DFT results

formula	space group	case	functional	remark	result
SiS2 (silicon disulfide)	P42/nmc	-	r2SCAN+D3(BJ)	-	lowest optical phonon frequency at Γ (imaginary shown as negative) 44.98 cm⁻¹; isotropic average of the lattice thermal conductivity tensor at 300 K 49.54 W/m-K; basal-plane (⊥ c) lattice thermal conductivity at T = 300 K 73.57 W/m-K; lattice thermal conductivity parallel to c (300 K) 1.477 W/m-K; κ_l,avg (300 K, no isotope scattering) 51.49 W/m-K
Hf3V4O16	P-4m2	no spin	r2SCAN+U	-	elastic shear modulus 52.4 GPa; elastic modulus 142 GPa
La3YFe4O12	Pm	T = 600 K	r2SCAN+U	-	grain-interior phonon thermal conductivity parallel to a at 100 nm grain size 2.1 W/m-K; phonon thermal conductivity in the b direction inside one 100 nm grain 2.1 W/m-K; grain-interior phonon thermal conductivity parallel to c at 100 nm grain size 1.9 W/m-K
alpha-strontium germanate	-	T = 300 K	r2SCAN meta-GGA	-	lattice thermal conductivity κ_L in the a direction 2.0 W/m-K; κ_L along b 1.9 W/m-K; κ_L along c 2.6 W/m-K
beta-AgCuPO4	-	-	r2SCAN+U	-	highest spin moment in any atom-centred sphere 0.73 Bohr magnetons; total energy of the lowest non-AM ordering minus that of the lowest AM ordering -1.7 meV per magnetic atom
zinc-blende MgSe	F-43m	Li on Mg's site, in the growth that favours it most	r2SCAN+rVV10 with HSE06 band edges	further charges may be stable	ΔH_f (E_F = E_VBM + E_g/2) 0.39 eV
CrOCl	Pmmn	-	MS2	-	elastic tensor component C33 7.8 GPa; elastic tensor component C44 1.5 GPa; elastic tensor component C66 46.2 GPa
HfNbMo2N4	P3m1	-	r2SCAN meta-GGA	doubtful: the average over energy may be far from the value at the Fermi level itself, and can even change the other way	density of states within about 0.2 eV of the Fermi energy 0.510 states/eV per atom
ordered K1.5Rb0.5AuP	Pm	-	r2SCAN meta-GGA	-	calculated bandgap 1.13 eV
tetragonal BiOCl (001)/cubic CdSe (100) interface	-	-	r2SCAN+rVV10 with HSE06 band edges	-	E_v(film) - E_v(substrate) -2.68 eV; E_c(film) - E_c(substrate) -0.710 eV
ordered SrPb2Te1.5Se1.5	C2/m	-	GGA-PBEsol	-	electron band mass 0.17 m_e
Ta6IrSn	Pm-3	-	r2SCAN meta-GGA	-	volume 17.7 Å^3/atom
KHIBr	Pm	-	r2SCAN+rVV10	-	density of states effective mass of holes 2.7 m_e; valence band effective density of states N_v at 300 K 1.1e+20 cm^-3; energy spacing of the two uppermost valence bands 0.02 eV
ordered Sr0.5Ca0.5O2	C2/m	(20-1) face, top layer O, then Ca, from the bulk band edges	HSE06 hybrid DFT	-	surface electron affinity χ 1.06 eV
Li2NiO3	C2/m	conduction electrons	r2SCAN+U with spin–orbit coupling	-	Seebeck coefficient (1e+18 cm⁻³ doping, 300 K) -639 uV/K; Seebeck coefficient (1e+19 cm⁻³ doping, 300 K) -441 uV/K; Seebeck coefficient (1e+20 cm⁻³ doping, 300 K) -250 uV/K; Seebeck coefficient (1e+21 cm⁻³ doping, 300 K) -108 uV/K
YFe3(BO3)4	P3121	-	r2SCAN+U shifted to the HSE06 gap	-	direct optical absorption onset E_onset at 1 μm⁻¹ 3.86 eV; calculated absorption edge offset above E_g 0.08 eV; direct optical absorption onset E_onset at 10 μm⁻¹ 4.14 eV; α_dir(589 nm) 0.00 per μm; photovoltaic efficiency limit of a 0.5 μm film from direct optical transitions 0.2 %
MnRhPtGa	Pmmm	-	r2SCAN meta-GGA	-	free-carrier plasma frequency 4.02 eV; square root of the mean-square Fermi velocity 5.60 ×10⁵ m/s; ρλ 18.1 ×10⁻¹⁶ Ω m²; lowest free-carrier plasma energy 3.17 eV; largest principal value of ω_p 5.29 eV; ρλ along the most favorable axis 10.6 ×10⁻¹⁶ Ω m²
ordered Hg0.4Cd0.4Zn0.2Te	I-4m2	cadmium vacancy defect, growth conditions giving the lowest defect formation energy	r2SCAN+rVV10 with HSE06 band edges	further charges may be stable	ΔE_f(q = +4) with the Fermi energy at the VBM 2.26 eV; ΔE_f(q = +3) with the Fermi energy at the VBM 1.87 eV; ΔE_f(q = +2) with the Fermi energy at the VBM 1.73 eV; ΔE_f(q = 0) with the Fermi energy at the VBM 1.49 eV; ΔE_f(q = -2) with the Fermi energy at the VBM 1.81 eV
ZrTaB4	P6/mmm	1 + 1 superlattice	GAM	-	density of states within about 0.4 eV of the Fermi energy 0.203 states/eV per atom; directionally averaged bare plasma frequency 7.548 eV; bare in-plane plasma frequency ω_p,ab 7.655 eV; intraband plasma energy for polarisation parallel to the c axis 7.327 eV; product of resistivity and electron mean free path, averaged over directions 8.737 10⁻¹⁶ Ω m²; ρλ perpendicular to the c-axis 8.514 10⁻¹⁶ Ω m²
Ba2ScMoO6	P42/mnm	-	r2SCAN+U	-	absolute value of the nuclear quadrupole coupling constant of scandium 16.9 MHz; frequency of the uppermost Sc NQR line 3.56 MHz; Mo-site V_zz 6.59 ×10²¹ V/m²; asymmetry parameter η of the Mo EFG tensor 0.03; absolute value of the nuclear quadrupole coupling constant of molybdenum 3.51 MHz; frequency of the uppermost Mo NQR line 1.05 MHz
K2AuBi	Cmcm	-	r2SCAN+rVV10	-	frequency of the highest phonon mode 160 cm⁻¹; highest zone-center longitudinal optical phonon frequency 160 cm⁻¹; DOS-weighted average phonon frequency ω_av 83 cm⁻¹; Debye temp. (from avg. phonon frequency) 158 K; width of the widest forbidden frequency range between phonon bands 0 cm⁻¹; vibrational zero-point energy 15.4 meV/atom
ZrMoN	P4/nmm	(100) face, 4.8 Å thick film	r2SCAN meta-GGA	-	surface energy σ 3.12 J/m²
Cs5Ga3Se7	C2/m	-	HSE06 hybrid DFT	-	calculated bandgap 3.25 eV
Y3InS6	Pnnm	-	r2SCAN shifted to the HSE06 gap	-	long-wavelength refractive index 2.65; electronic contribution to the dielectric constant 7.03; real refractive index (589 nm) 2.87; double refraction at long wavelengths 0.079; optical anisotropy Δn (589 nm) 0.128; direct optical absorption onset E_onset at 1 μm⁻¹ 2.46 eV
I-42d CuGaTe2(110) on I-42d CdSnP2(110)	-	-	r2SCAN+rVV10	not checked against measurements	E_v(film) - E_v(substrate) 0.70 eV; E_c(film) - E_c(substrate) 0.47 eV
Sr2MgIn3	Fmmm	-	r2SCAN meta-GGA	-	density of states at the Fermi energy 0.32 per eV per atom
PdRhO2 delafossite	-	(0001) face, top layer Pd, then O	r2SCAN meta-GGA	-	workfunction 4.11 eV
AgTaTeO6	P-31c	conduction electrons	r2SCAN with spin–orbit coupling	The undoped crystal's own electrons and holes change the coefficient by 10 μV/K or more up to 10¹⁸ per cm³ at 900 K, and the second set's often at heavier doping and lower temperature too. Those values hang on the gap, and on giving electrons and holes the same relaxation time. r2SCAN usually makes a gap too narrow. HSE06 gives these bands a gap of 2.26 eV	maximum power factor divided by relaxation time at 300 K 10 ×10¹⁰ W/(m K² s); maximum power factor divided by relaxation time at 600 K 20 ×10¹⁰ W/(m K² s); maximum power factor divided by relaxation time at 900 K 29 ×10¹⁰ W/(m K² s)
Lu4PtCd	F-43m	-	SOGGA	-	calculated ε(lowest unoccupied) − ε(highest occupied) 0.000 eV
AgAuCl4	C2/m	+3% uniaxial strain along [001]	HSE06+D3	-	d_max from Ag to its first coordination shell 2.698 Å; mean transverse strain ε_trans -0.816 %
Ni3Ir3Ga2	Pmmm	-	r2SCAN meta-GGA	-	C11 428 GPa; C12 99.7 GPa; C13 218 GPa; C22 394 GPa; C23 205 GPa; C33 304 GPa
Ca2CdTeO6	P21/c	-	r2SCAN meta-GGA	-	hole effective mass at 8° from the c* axis 2.0 m_e; hole mass along the b-axis 6.3 m_e; hole band mass in a direction inclined at 8° to [100] 7.3 m_e